First-principles data

## GaCuSiSe₄ (I-4), at 300 K
DFT (r2SCAN) results
median MFP of heat-carrying phonons: 120 nm
median v_g of heat-carrying phonons: 2.2 km/s
median relaxation time of heat-carrying phonons: 49 ps

## Ba3Al2N4 (Pnna), at 300 K
DFT (r2SCAN) results
median MFP of heat-carrying phonons: 6.0 nm
median v_g of heat-carrying phonons: 2.3 km/s
median relaxation time of heat-carrying phonons: 1.8 ps